crystal optics for second-harmonic generation (r2SCAN+rVV10's bands, shifted to HSE06's gap) predicts that GaNaSi2N4 [I-4, #82] (wavelength: 1064) has a birefringence at 1064 nm of 0.024 and a shortest phase-matched second-harmonic wavelength of 840 nm.